Computed values

Task: estimate the DFT (PBEsol) result for silicon carbide (space group #119).
Answer: unit cell volume 210.6 Å³ and number of formula units Z 10

Task: estimate the r2SCAN+D3(BJ) result for gallium(II) bromide (space group #12).
Answer: cell volume V (12 atoms) 384.8 Å³ and volume per atom 32.07 Å³